W2Ru3Ir3 intermetallic (Pm, no. 6) / DFT (r2SCAN) (remark: metallic, and in good metals electrons carry most of the heat) / bulk over shear modulus 1.65 / longitudinal sound speed 6.00 km/s / transverse sound speed 3.47 km/s / mean sound speed 3.86 km/s / Debye temperature 474 K / minimum lattice thermal conductivity 1.2 W/(m K)